compound; space group; system; functional; surface energy γ [J/m2]
MgAg3Sn; P2_1/m, #11; (010) surface plane; DFT (r2SCAN); 0.68
ordered Mg0.75Cd0.25Te; P-43m, #215; (210) surface plane; r2SCAN+rVV10; 0.53